DFT results

the study of adsorption in HSE06 (starting from r2SCAN's structures) gives the (0001) surface of Ti5Mo2Zn2C6 (R-3m) an adsorption energy of H by HSE06 of -0.23 eV.
the study of adsorption in HSE06 (starting from r2SCAN's structures) gives the (101) facet of MoNbC (Fdd2, No. 43) (remark: on one of two sides that nearly tie) an adsorption energy of H by HSE06 of -0.99 eV, an adsorption energy of Cl by HSE06 of -2.35 eV and an adsorption energy of H less that of Cl by HSE06 of 1.36 eV.